r²SCAN run on Zr6NiP2 (zirconium nickel phosphide) (P-62m) finished: interband ε2 (3 eV) = 14, interband ε2 (5 eV) = 11
r²SCAN run on WAlGe (I4mm) finished: interband ε2 (0.5 eV) = 2.8, interband ε2 (0.75 eV) = 17, interband ε2 (1 eV) = 29, interband ε2 (1.25 eV) = 22, interband ε2 (1.5 eV) = 16, interband ε2 (2 eV) = 10
r²SCAN run on ScCo2B2 (scandium cobalt boride) (I4/mmm) finished: interband ε2 (0.5 eV) = 35, interband ε2 (0.75 eV) = 27, interband ε2 (1 eV) = 18, interband ε2 (1.25 eV) = 19, interband ε2 (1.5 eV) = 19, interband ε2 (2 eV) = 20
r²SCAN run on intermetallic Au3GaSn (C2/m) finished: interband ε2 (0.5 eV) = 124, interband ε2 (0.75 eV) = 90, interband ε2 (1 eV) = 68, interband ε2 (1.25 eV) = 45, interband ε2 (1.5 eV) = 33, interband ε2 (2 eV) = 20
r²SCAN run on intermetallic ScZrNi2Al4 (Amm2) finished: interband ε2 (3 eV) = 12, interband ε2 (5 eV) = 11
r²SCAN run on intermetallic Ni2Pt3Ag (P-3m1) finished: interband ε2 (3 eV) = 11, interband ε2 (5 eV) = 5.0
r²SCAN run on La3Ni4Si4 (lanthanum nickel silicide) (Immm) finished: interband ε2 (0.5 eV) = 61, interband ε2 (0.75 eV) = 39, interband ε2 (1 eV) = 30, interband ε2 (1.25 eV) = 21, interband ε2 (1.5 eV) = 15, interband ε2 (2 eV) = 12
r²SCAN run on intermetallic La2Cu3Zn6 (P-62m) finished: interband ε2 (3 eV) = 10, interband ε2 (5 eV) = 5.0
r²SCAN run on intermetallic Sr2MgAl (P4/mmm) finished: interband ε2 (0.5 eV) = 76, interband ε2 (0.75 eV) = 49, interband ε2 (1 eV) = 21, interband ε2 (1.25 eV) = 13, interband ε2 (1.5 eV) = 13, interband ε2 (2 eV) = 12
r²SCAN run on intermetallic La2Mg4NiRh (Amm2) finished: interband ε2 (0.5 eV) = 59, interband ε2 (0.75 eV) = 41, interband ε2 (1 eV) = 28, interband ε2 (1.25 eV) = 25, interband ε2 (1.5 eV) = 22, interband ε2 (2 eV) = 22
r²SCAN run on Ni5S8 (nickel sulfide) (F-43m) finished: interband ε2 (0.5 eV) = 24, interband ε2 (0.75 eV) = 40, interband ε2 (1 eV) = 31, interband ε2 (1.25 eV) = 36, interband ε2 (1.5 eV) = 23, interband ε2 (2 eV) = 15
r²SCAN run on Nb2SiC (P63/mmc) finished: interband ε2 (3 eV) = 16, interband ε2 (5 eV) = 12
r²SCAN run on intermetallic Ca2Ga (P-62m) finished: interband ε2 (0.5 eV) = 23, interband ε2 (0.75 eV) = 24, interband ε2 (1 eV) = 34, interband ε2 (1.25 eV) = 35, interband ε2 (1.5 eV) = 27, interband ε2 (2 eV) = 10
r²SCAN run on intermetallic HfZr2 (Pnma) finished: interband ε2 (0.5 eV) = 29, interband ε2 (0.75 eV) = 52, interband ε2 (1 eV) = 42, interband ε2 (1.25 eV) = 33, interband ε2 (1.5 eV) = 36, interband ε2 (2 eV) = 28
r²SCAN run on intermetallic Ca3CuZn8 (R3m) finished: interband ε2 (0.5 eV) = 113, interband ε2 (0.75 eV) = 60, interband ε2 (1 eV) = 49, interband ε2 (1.25 eV) = 41, interband ε2 (1.5 eV) = 27, interband ε2 (2 eV) = 18
r²SCAN run on intermetallic Mg2PtSn2 (P-1) finished: interband ε2 (0.5 eV) = 64, interband ε2 (0.75 eV) = 37, interband ε2 (1 eV) = 20, interband ε2 (1.25 eV) = 15, interband ε2 (1.5 eV) = 15, interband ε2 (2 eV) = 19
r²SCAN run on Cu4InGa (F-43m) finished: interband ε2 (3 eV) = 10, interband ε2 (5 eV) = 7.0
r²SCAN run on intermetallic Ca2Zn5Sn (Cmcm) finished: interband ε2 (0.5 eV) = 74, interband ε2 (0.75 eV) = 57, interband ε2 (1 eV) = 44, interband ε2 (1.25 eV) = 27, interband ε2 (1.5 eV) = 19, interband ε2 (2 eV) = 16
r²SCAN run on intermetallic La3IrPt2 (C2/m) finished: interband ε2 (3 eV) = 12, interband ε2 (5 eV) = 9.6
r²SCAN run on intermetallic Sr2Au2Al3 (C2/m) finished: interband ε2 (0.5 eV) = 49, interband ε2 (0.75 eV) = 33, interband ε2 (1 eV) = 27, interband ε2 (1.25 eV) = 22, interband ε2 (1.5 eV) = 23, interband ε2 (2 eV) = 16
r²SCAN run on BaNiPdAs2 (barium nickel palladium arsenide) (I-4m2) finished: interband ε2 (3 eV) = 6.6, interband ε2 (5 eV) = 7.2
r²SCAN run on YPt2Ge2 (yttrium platinum germanide) (P4/nmm) finished: interband ε2 (0.5 eV) = 49, interband ε2 (0.75 eV) = 34, interband ε2 (1 eV) = 28, interband ε2 (1.25 eV) = 22, interband ε2 (1.5 eV) = 18, interband ε2 (2 eV) = 13
r²SCAN run on intermetallic Mg2PdAu6 (C2/m) finished: interband ε2 (3 eV) = 8.3, interband ε2 (5 eV) = 4.8
r2SCAN+U run on cubic BaFeO3 finished: interband ε2 (0.5 eV) = 7.4, interband ε2 (0.75 eV) = 7.8, interband ε2 (1 eV) = 8.8, interband ε2 (1.25 eV) = 5.2, interband ε2 (1.5 eV) = 6.4, interband ε2 (2 eV) = 5.7